Simulation summary

Cr₂MnFe in Pmmm, No. 47; r2SCAN meta-GGA; reflectance (450 nm): 56 %; reflectance (550 nm): 53 %; reflectance (633 nm): 52 %; reflectance (650 nm): 52 %
Ta₃CSb in Cmcm, No. 63; r2SCAN meta-GGA; reflectance (450 nm): 49 %; reflectance (550 nm): 50 %; reflectance (633 nm): 51 %; reflectance (650 nm): 51 %
Ta₃VMn₂ in P4/mmm, No. 123; r2SCAN meta-GGA; reflectance (450 nm): 54 %; reflectance (550 nm): 55 %; reflectance (633 nm): 54 %; reflectance (650 nm): 54 %
CaYNi₂P₂ in P3̄m1, No. 164; r2SCAN meta-GGA; reflectance (450 nm): 33 %; reflectance (550 nm): 50 %; reflectance (633 nm): 40 %; reflectance (650 nm): 42 %
V4W4Mo3 in I4/mmm; r2SCAN meta-GGA; reflectance (450 nm): 56 %; reflectance (550 nm): 56 %; reflectance (633 nm): 59 %; reflectance (650 nm): 60 %
NiCu2Zn in I-4m2; r2SCAN meta-GGA; reflectance (450 nm): 60 %; reflectance (550 nm): 65 %; reflectance (633 nm): 65 %; reflectance (650 nm): 64 %
LiRu₂Ga₃ in Cmmm, No. 65; r2SCAN meta-GGA; reflectance (450 nm): 41 %; reflectance (550 nm): 49 %; reflectance (633 nm): 49 %; reflectance (650 nm): 49 %
Ir₂NbGa in P4/mmm, No. 123; r2SCAN meta-GGA; reflectance (450 nm): 57 %; reflectance (550 nm): 53 %; reflectance (633 nm): 49 %; reflectance (650 nm): 49 %